First-principles data

HSE06, with r²SCAN's spin-orbit correction run on La2Sn2O7 [Fd-3m] finished: calculated band gap in the photodiode = 4.39 eV